Computed values

Task: estimate the r2SCAN+rVV10 result for C16H12N2O4PbS (P-1).
Answer: mean electron effective mass 6.90 m_e

Task: estimate the r²SCAN result for PdSrGe3 (I4mm).
Answer: shear modulus 30.8 GPa, Young's modulus 81.8 GPa, Poisson ratio 0.33, density 6.62 g/cm³, hydrostatic bulk modulus 79.9 GPa and universal anisotropy index 0.24

Task: estimate the r²SCAN result for GaTiNi2 (P6_3/mmc).
Answer: quadrupole coupling size (Ti) 50.6 MHz, highest NQR line (Ti) 10.8 MHz, field gradient Vzz (Ga) -6.76 ×10²¹ V/m², field gradient's asymmetry (Ga) 0.00, quadrupole coupling size (Ga) 27.9 MHz and highest NQR line (Ga) 14.0 MHz

Q: What does HSE give for Ga3PAs2 (P3m1) (+1.5% [0001] uniaxial strain)?
A: The calculated smallest direct gap is 1.595 eV.

Task: estimate the r²SCAN result for Sn2Au4MgLa (R-3m).
Answer: bulk modulus 80 GPa

Q: What does r2SCAN+U give for Ta2Ga2Cu3CaO12 (Pn-3)?
A: The nearest neighbours (Cu–O) is 1.98 Å, the nearest neighbours (Ga–O) is 1.98 Å, the nearest neighbours (Ta–O) is 1.99 Å and the nearest neighbours (Ca–O) is 2.63 Å.

Task: estimate the r²SCAN result for Ca3AsP (R3c).
Answer: formation energy -1.32 eV/atom

Q: What does r²SCAN give for Al2Pd8Ti (C2/m)?
A: The mean Bader basin volume (Ti) is 9.7 Å³, the mean Bader basin volume (Pd) is 17.4 Å³ and the mean Bader basin volume (Al) is 6.1 Å³.

Task: estimate the r2SCANh result for MnPo (P4/nmm).
Answer: net magnetic moment 0.00 μB/atom

Q: What does r²SCAN give for Ti2MnNiPt2Al2 (P-4m2)?
A: The interband ε2 (3 eV) is 24 and the interband ε2 (5 eV) is 7.5.

Q: What does r2SCAN+rVV10 give for AlInZnTeSe3 (P1) (calculated at 600 K)?
A: The frequency below which heat is carried (50%) is 34 cm-1 and the frequency below which heat is carried (90%) is 69 cm-1.

Q: What does r2SCAN with spin–orbit coupling give for electrons in ScAl(BO3)2 (R-3)?
A: The Seebeck coefficient at 900 K (doping 1e+18 per cm³) is -875 μV/K, the Seebeck coefficient at 900 K (doping 1e+19 per cm³) is -677 μV/K, the Seebeck coefficient at 900 K (doping 1e+20 per cm³) is -478 μV/K and the Seebeck coefficient at 900 K (doping 1e+21 per cm³) is -280 μV/K.